Calculations on CoHfRuSc [F-43m, no. 216] with r²SCAN yield a volume of the conventional unit cell (16 atoms) of 257.8 Å³.
Calculations on Cu4HfW [F-43m, no. 216] with HSE03 (remark: doubtful) yield a volume of the conventional unit cell (Z = 4) of 338.3 Å³ and a volume per atom of 14.10 Å³.
Calculations on rhombohedral bismuth(III) iodide [R-3, no. 148] with MS2 yield a volume of the conventional unit cell (hexagonal axes) of 1119 Å³ and a number of formula units Z of 6.
Calculations on BeF4Na2 [I-42m, no. 121] with GGA-PBEsol yield a volume of the conventional unit cell (14 atoms) of 179.6 Å³.
With PBE+D3(BJ), we obtain for Mg2SSe [R3m, no. 160] a volume of the conventional unit cell (hexagonal axes, 12 atoms) of 287.5 Å³ and a volume per atom of 23.96 Å³.
Calculations on Fe2LaSi2 [I4/mmm, no. 139] with PET-OMat-S (machine-learned potential) yield a volume of the conventional unit cell of 163.2 Å³, a number of atoms in the cell of 10 and a volume per atom of 16.32 Å³.
Calculations on NaAgAlF6 [C2] with SevenNet-l3i5 (machine-learned potential) (remark: doubtful) yield a volume of the conventional unit cell of 250.9 Å³, a number of formula units Z of 2 and a volume per atom of 13.94 Å³.
Calculations on CaO6SrTi2 [P4/mmm, no. 123] with SevenNet-0 (machine-learned potential) yield a volume of the conventional unit cell of 120.2 Å³, a number of formula units Z of 1 and a volume per atom of 12.02 Å³.